Simulation summary

DFT-r2SCAN gives Sb on Hf's site in amorphous HfAl2O5 (mean over sites, Fermi level at the valence band's top, against rhombohedral Sb and hcp Hf) (remark: the same calculation in HSE06 failed its lab check; a learned potential made the glass) a formation energy (charge +1) of 5.63 eV, a formation energy (charge 0) of 7.93 eV and a formation energy (charge -1) of 9.70 eV. DFT-r2SCAN gives a B interstitial in amorphous Si0.4286N0.5714 (mean over sites, Fermi level at the valence band's top, against α-rhombohedral B) (remark: the same calculation in HSE06 failed its lab check in oxides; a learned potential made the glass) a formation energy (charge +3) of -0.31 eV, a formation energy (charge +2) of 0.16 eV and a formation energy (charge +1) of 0.08 eV. DFT-r2SCAN predicts that a Co-on-Ge substitution in amorphous Ge33.33O66.67 (mean over sites, Fermi level at the valence band's top, against fcc Co and Ge) (remark: the same calculation in HSE06 failed its lab check; a learned potential made the glass) has a formation energy (charge +1) of 3.06 eV, a formation energy (charge 0) of 3.25 eV, a formation energy (charge -1) of 5.48 eV and a formation energy (charge -2) of 9.52 eV. DFT-r2SCAN predicts that a Li interstitial in amorphous O60Sr20Ti20 (mean over sites, Fermi level at the valence band's top, against bcc Li) (remark: the same calculation in HSE06 failed its lab check; a learned potential made the glass) has a formation energy (charge +1) of -3.64 eV and a formation energy (charge 0) of -0.38 eV. DFT-r2SCAN predicts that a F interstitial in amorphous In40O60 (mean over sites, Fermi level at the valence band's top, against F2 molecules) (remark: the same calculation in HSE06 failed its lab check; a learned potential made the glass) has a formation energy (charge 0) of -1.18 eV and a formation energy (charge -1) of -0.82 eV. DFT-r2SCAN predicts that a Mg interstitial in amorphous O66.67Sn33.33 (mean over sites, Fermi level at the valence band's top, against hcp Mg) (remark: the same calculation in HSE06 failed its lab check; a learned potential made the glass; only 3 of 6 sites gave a value) has a formation energy (charge 0) of -3.23 eV. DFT-r2SCAN gives an O interstitial in a-O₀.₅₇₁₄In₀.₁₄₂₉Ga₀.₁₄₂₉Zn₀.₁₄₂₉ (mean over sites, Fermi level at the valence band's top, against O2 molecules) (remark: the same calculation in HSE06 failed its lab check; a learned potential made the glass) a formation energy (charge +1) of 0.84 eV, a formation energy (charge 0) of 0.97 eV, a formation energy (charge -1) of 1.87 eV and a formation energy (charge -2) of 2.50 eV. DFT-r2SCAN gives Au on Al's site in amorphous Al2O3 (mean over sites, Fermi level at the valence band's top, against fcc Au and fcc Al) (remark: the same calculation in HSE06 failed its lab check; a learned potential made the glass) a formation energy (charge +1) of 9.45 eV, a formation energy (charge 0) of 9.51 eV, a formation energy (charge -1) of 11.15 eV and a formation energy (charge -2) of 13.23 eV. DFT-HSE06 predicts that O vacancy in amorphous Ga2O3 (mean over sites, Fermi level at the valence band's top, against O2 molecules) (remark: this method failed its lab check; a learned potential made the glass) has a formation energy (charge +2) of -2.51 eV, a formation energy (charge +1) of 1.11 eV, a formation energy (charge 0) of 3.57 eV, a formation energy (charge -1) of 8.21 eV and a formation energy (charge -2) of 12.11 eV. DFT-r2SCAN predicts that O vacancy in amorphous Si4O5N2 (mean over sites, Fermi level at the valence band's top, against O2 molecules) (remark: the same calculation in HSE06 failed its lab check in oxides; a learned potential made the glass) has a formation energy (charge +2) of 5.09 eV, a formation energy (charge +1) of 5.42 eV, a formation energy (charge 0) of 5.18 eV, a formation energy (charge -1) of 9.17 eV and a formation energy (charge -2) of 12.66 eV. DFT-r2SCAN gives a Ga-on-Si substitution in amorphous Hf18.18N18.18O45.45Si18.18 (mean over sites, Fermi level at the valence band's top, against α-Ga and Si) (remark: the same calculation in HSE06 failed its lab check in oxides; a learned potential made the glass) a formation energy (charge 0) of 4.02 eV, a formation energy (charge -1) of 4.42 eV, a formation energy (charge -2) of 7.84 eV and a formation energy (charge -3) of 10.90 eV.